At the an independent-particle absorption spectrum (r2SCAN, shifted to HSE06's gap) level, TiMgK3Br9 (P6_3) shows a computed absorption onset relative to the band gap of 0.14 eV, an optical anisotropy Δn (589 nm) of 0.002 and a refractive index n (λ = 589 nm) of 2.00.

According to an independent-particle absorption spectrum (r2SCAN, shifted to HSE06's gap), W15Te6Se10S14 (P-6) has a computed absorption onset relative to the band gap of 0.20 eV, an optical anisotropy Δn (589 nm) of 0.893 and a refractive index n (λ = 589 nm) of 4.11.